{"compound": "orthorhombic Sr₂La₂O₅", "space_group": "Cmce", "method": "PBE0", "conventional cell volume [Å³]": 571.3, "number of formula units Z": 4}
{"compound": "triclinic AgGa₃AsPSe₂", "space_group": "P1", "method": "HSE", "cell volume V (24 atoms) [Å³]": 558.8}
{"compound": "cubic NaSrAs", "space_group": "F4̄3m", "method": "r2SCAN+SOC", "unit cell volume (Z = 4) [Å³]": 372.9, "volume per atom [Å³]": 31.07}
{"compound": "trigonal MgLaNi₂Al₂", "space_group": "P3̄m1", "method": "r²SCAN", "cell volume V (6 atoms) [Å³]": 110.6, "volume per atom [Å³]": 18.44}
{"compound": "tetragonal Cs₃NbO₈", "space_group": "I4̄2m", "method": "GGA-PBE", "unit cell volume (24 atoms) [Å³]": 482.3}
{"compound": "AuGaCl4", "space_group": "P-1", "method": "rev-vdW-DF2", "cell volume V [Å³]": 331.4, "number of atoms in the cell": 12}
{"compound": "monoclinic W₂SnS₃Se₃", "space_group": "Cm", "method": "HSE06+D3(BJ)", "unit cell volume (18 atoms) [Å³]": 352.0}
{"compound": "Ta2MnNi6Ga3", "space_group": "I4/mmm", "method": "r²SCAN", "unit cell volume [Å³]": 306.0, "number of atoms in the cell": 24}
{"compound": "triclinic germanium dioxide", "space_group": "P1", "method": "r²SCAN", "unit-cell volume [Å³]": 235.8, "number of atoms in the cell": 12, "volume per atom [Å³]": 19.65}
{"compound": "orthorhombic BaHfSeS₂", "space_group": "P2₁2₁2₁", "method": "r2SCAN+rVV10", "volume of the conventional unit cell [Å³]": 509.0, "number of formula units Z": 4}
{"compound": "trigonal CaGeSeO₆", "space_group": "P312", "method": "r2SCAN+rVV10", "unit-cell volume (Z = 1) [Å³]": 103.3}
{"compound": "tetragonal cesium superoxide", "method": "GGA-PBEsol", "unit-cell volume [Å³]": 133.5, "number of formula units Z": 2, "volume per atom [Å³]": 22.25}
{"compound": "tetragonal Ni₈Ru", "space_group": "I4/mmm", "method": "LDA", "unit cell volume [Å³]": 187.4, "number of formula units Z": 2}
{"compound": "trigonal BaHfAs₂O₈", "space_group": "P3̄m1", "method": "HSE", "unit-cell volume [Å³]": 196.1, "number of atoms in the cell": 12, "volume per atom [Å³]": 16.34}
{"compound": "cubic LiHo₁₂Mn₆", "space_group": "Im3̄", "method": "GGA-PBE", "conventional cell volume (Z = 2) [Å³]": 912.4, "volume per atom [Å³]": 24.01}
{"compound": "In2SnTe", "space_group": "I-42d", "method": "SevenNet-0 (machine-learned potential)", "unit cell volume (16 atoms) [Å³]": 605.6}